We ran DFT (r2SCAN) on Na4MgSi2Se6 (No. 5) and found that its square root of the per-axis mean-square displacement (MSD) of Na at 0 K is 0.076 angstrom, its square root of the per-axis mean-square displacement (MSD) of Mg at 0 K is 0.065 angstrom, its square root of the per-axis mean-square displacement (MSD) of Si at 0 K is 0.049 angstrom and its square root of the per-axis mean-square displacement (MSD) of Se at 0 K is 0.046 angstrom.
We ran r²SCAN+rVV10 on AgAuSe (P21) and found that its square root of the per-axis mean-square displacement (MSD) of Ag at 0 K is 0.050 angstrom, its square root of the per-axis mean-square displacement (MSD) of Au at 0 K is 0.040 angstrom and its square root of the per-axis mean-square displacement (MSD) of Se at 0 K is 0.046 angstrom.
When Ti6O (P-31m) is calculated with DFT (r2SCAN), the square root of the per-axis mean-square displacement (MSD) of Ti at 0 K is 0.043 angstrom and the square root of the per-axis mean-square displacement (MSD) of O at 0 K is 0.052 angstrom.
We ran DFT (r2SCAN) on YS2 (P21/c) and found that its square root of the per-axis mean-square displacement (MSD) of Y at 0 K is 0.040 angstrom and its square root of the per-axis mean-square displacement (MSD) of S at 0 K is 0.051 angstrom.
When Mg4ZrN4 (No. 2) is calculated with DFT (r2SCAN), the square root of the per-axis mean-square displacement (MSD) of Mg at 0 K is 0.051 angstrom, the square root of the per-axis mean-square displacement (MSD) of Zr at 0 K is 0.032 angstrom and the square root of the per-axis mean-square displacement (MSD) of N at 0 K is 0.056 angstrom.
When Cu11V6O26 (P-1) is calculated with DFT (r2SCAN), the square root of the per-axis mean-square displacement (MSD) of Cu at 0 K is 0.044 angstrom, the square root of the per-axis mean-square displacement (MSD) of V at 0 K is 0.038 angstrom and the square root of the per-axis mean-square displacement (MSD) of O at 0 K is 0.059 angstrom.
We ran DFT (r2SCAN) on La2HfO5 (No. 15) and found that its square root of the per-axis mean-square displacement (MSD) of La at 0 K is 0.033 angstrom, its square root of the per-axis mean-square displacement (MSD) of Hf at 0 K is 0.028 angstrom and its square root of the per-axis mean-square displacement (MSD) of O at 0 K is 0.059 angstrom.
When C14 ZrAl2 (No. 194) is calculated with DFT (r2SCAN), the square root of the per-axis mean-square displacement (MSD) of Zr at 0 K is 0.034 angstrom and the square root of the per-axis mean-square displacement (MSD) of Al at 0 K is 0.050 angstrom.
When Rb2SiS3 (No. 12) is calculated with r²SCAN+rVV10, the square root of the per-axis mean-square displacement (MSD) of Rb at 0 K is 0.056 angstrom, the square root of the per-axis mean-square displacement (MSD) of Si at 0 K is 0.052 angstrom and the square root of the per-axis mean-square displacement (MSD) of S at 0 K is 0.062 angstrom.
When PbFCl-type CaHCl is calculated with DFT (r2SCAN), the square root of the per-axis mean-square displacement (MSD) of Ca at 0 K is 0.052 angstrom, the square root of the per-axis mean-square displacement (MSD) of H at 0 K is 0.136 angstrom and the square root of the per-axis mean-square displacement (MSD) of Cl at 0 K is 0.057 angstrom.
We ran r²SCAN+rVV10 on BaYSe2F (No. 123) and found that its square root of the per-axis mean-square displacement (MSD) of Ba at 0 K is 0.048 angstrom, its square root of the per-axis mean-square displacement (MSD) of Y at 0 K is 0.037 angstrom, its square root of the per-axis mean-square displacement (MSD) of Se at 0 K is 0.050 angstrom and its square root of the per-axis mean-square displacement (MSD) of F at 0 K is 0.081 angstrom.
When CuCd2(PO4)2 (No. 2) is calculated with DFT (r2SCAN), the square root of the per-axis mean-square displacement (MSD) of Cu at 0 K is 0.042 angstrom, the square root of the per-axis mean-square displacement (MSD) of Cd at 0 K is 0.040 angstrom, the square root of the per-axis mean-square displacement (MSD) of P at 0 K is 0.041 angstrom and the square root of the per-axis mean-square displacement (MSD) of O at 0 K is 0.059 angstrom.
When YSc(AsO4)2 (No. 119) is calculated with DFT (r2SCAN), the square root of the per-axis mean-square displacement (MSD) of Y at 0 K is 0.033 angstrom, the square root of the per-axis mean-square displacement (MSD) of Sc at 0 K is 0.043 angstrom, the square root of the per-axis mean-square displacement (MSD) of As at 0 K is 0.033 angstrom and the square root of the per-axis mean-square displacement (MSD) of O at 0 K is 0.059 angstrom.
We ran DFT (r2SCAN) on Sb3O4F (P21/c) and found that its square root of the per-axis mean-square displacement (MSD) of Sb at 0 K is 0.040 angstrom, its square root of the per-axis mean-square displacement (MSD) of O at 0 K is 0.064 angstrom and its square root of the per-axis mean-square displacement (MSD) of F at 0 K is 0.075 angstrom.
When holmium gallium garnet (Ho3Ga5O12) is calculated with DFT (r2SCAN), the square root of the per-axis mean-square displacement (MSD) of Ho at 0 K is 0.030 angstrom, the square root of the per-axis mean-square displacement (MSD) of Ga at 0 K is 0.035 angstrom and the square root of the per-axis mean-square displacement (MSD) of O at 0 K is 0.052 angstrom.
We ran r²SCAN+rVV10 on K2PdAs2 (No. 63) and found that its square root of the per-axis mean-square displacement (MSD) of K at 0 K is 0.067 angstrom, its square root of the per-axis mean-square displacement (MSD) of Pd at 0 K is 0.045 angstrom and its square root of the per-axis mean-square displacement (MSD) of As at 0 K is 0.049 angstrom.
We ran r²SCAN+U on NaMnF4 (No. 14) and found that its square root of the per-axis mean-square displacement (MSD) of Na at 0 K is 0.067 angstrom, its square root of the per-axis mean-square displacement (MSD) of Mn at 0 K is 0.042 angstrom and its square root of the per-axis mean-square displacement (MSD) of F at 0 K is 0.067 angstrom.
We ran DFT (r2SCAN) on In3GaP4 (No. 215) and found that its square root of the per-axis mean-square displacement (MSD) of In at 0 K is 0.040 angstrom, its square root of the per-axis mean-square displacement (MSD) of Ga at 0 K is 0.044 angstrom and its square root of the per-axis mean-square displacement (MSD) of P at 0 K is 0.048 angstrom.
When Sr7CaPt2O12 (No. 155) is calculated with DFT (r2SCAN), the square root of the per-axis mean-square displacement (MSD) of Sr at 0 K is 0.039 angstrom, the square root of the per-axis mean-square displacement (MSD) of Ca at 0 K is 0.044 angstrom, the square root of the per-axis mean-square displacement (MSD) of Pt at 0 K is 0.026 angstrom and the square root of the per-axis mean-square displacement (MSD) of O at 0 K is 0.057 angstrom.
We ran DFT (r2SCAN) on Al11O15N (No. 1) and found that its square root of the per-axis mean-square displacement (MSD) of Al at 0 K is 0.042 angstrom, its square root of the per-axis mean-square displacement (MSD) of O at 0 K is 0.049 angstrom and its square root of the per-axis mean-square displacement (MSD) of N at 0 K is 0.046 angstrom.
We ran r²SCAN+U on BiMnO(PO4) (P21/c) and found that its square root of the per-axis mean-square displacement (MSD) of Bi at 0 K is 0.032 angstrom, its square root of the per-axis mean-square displacement (MSD) of Mn at 0 K is 0.044 angstrom, its square root of the per-axis mean-square displacement (MSD) of P at 0 K is 0.041 angstrom and its square root of the per-axis mean-square displacement (MSD) of O at 0 K is 0.061 angstrom.
We ran r²SCAN+U on Y2MgVO6 (No. 14) and found that its square root of the per-axis mean-square displacement (MSD) of Y at 0 K is 0.036 angstrom, its square root of the per-axis mean-square displacement (MSD) of Mg at 0 K is 0.047 angstrom, its square root of the per-axis mean-square displacement (MSD) of V at 0 K is 0.036 angstrom and its square root of the per-axis mean-square displacement (MSD) of O at 0 K is 0.054 angstrom.
We ran DFT (r2SCAN) on Cu2GaAlS4 (No. 82) and found that its square root of the per-axis mean-square displacement (MSD) of Cu at 0 K is 0.052 angstrom, its square root of the per-axis mean-square displacement (MSD) of Ga at 0 K is 0.043 angstrom, its square root of the per-axis mean-square displacement (MSD) of Al at 0 K is 0.051 angstrom and its square root of the per-axis mean-square displacement (MSD) of S at 0 K is 0.049 angstrom.
When Rb2KTl3Cl6 (C2/m) is calculated with r²SCAN+rVV10, the square root of the per-axis mean-square displacement (MSD) of Rb at 0 K is 0.056 angstrom, the square root of the per-axis mean-square displacement (MSD) of K at 0 K is 0.067 angstrom, the square root of the per-axis mean-square displacement (MSD) of Tl at 0 K is 0.048 angstrom and the square root of the per-axis mean-square displacement (MSD) of Cl at 0 K is 0.071 angstrom.
We ran r²SCAN+rVV10 on AgMg2GaSe4 (No. 121) and found that its square root of the per-axis mean-square displacement (MSD) of Ag at 0 K is 0.055 angstrom, its square root of the per-axis mean-square displacement (MSD) of Mg at 0 K is 0.061 angstrom, its square root of the per-axis mean-square displacement (MSD) of Ga at 0 K is 0.045 angstrom and its square root of the per-axis mean-square displacement (MSD) of Se at 0 K is 0.046 angstrom.
We ran DFT (r2SCAN) on SrCa3Ge2 (No. 26) and found that its square root of the per-axis mean-square displacement (MSD) of Sr at 0 K is 0.047 angstrom, its square root of the per-axis mean-square displacement (MSD) of Ca at 0 K is 0.057 angstrom and its square root of the per-axis mean-square displacement (MSD) of Ge at 0 K is 0.047 angstrom.